Simulation summary

Q: What does OFR2 give for Y₆LuScO₂ in Fm3̄m, cubic?
A: The unit cell volume is 914.9 Å³ and the number of atoms in the cell is 40.

Task: estimate the optB88-vdW result for perovskite-type RbNbO3 in Amm2.
Answer: unit cell volume (10 atoms) 139.5 Å³ and volume per atom 13.95 Å³